DFT results

Compound & Symmetry & Theory & Result \\
\hline
Au6In & R-3 & PBEsol+SOC & conventional cell volume (hexagonal axes) 368.3 Å³; number of formula units Z 3 \\
hafnium tungsten titanium oxide Hf$_{2}$WTiO$_{8}$ & Cmm2 & r²SCAN & cell volume 281.9 Å³; number of formula units Z 2 \\
cerium nickel oxide Ce$_{3}$Ni$_{2}$O$_{6}$ & I4/mmm & MACE-MPA-0 (machine-learned potential) & unit cell volume 292.5 Å³; number of atoms in the cell 22 \\
BaZnAl2S5 & P21 & r²SCAN & volume of the conventional unit cell 1749 Å³; number of atoms in the cell 72; volume per atom 24.29 Å³ \\